BN, Sb interstitial migration, zinc-blende, q = -1
functional: RPA+ on HSE06's orbitals
remark: In earlier runs, with structures that HSE06 relaxed itself, its barrier was 5.65 eV, so r2SCAN's may not suit this or the later methods; this method missed its lab check
migration energy Em for 3D transport: 5.58 eV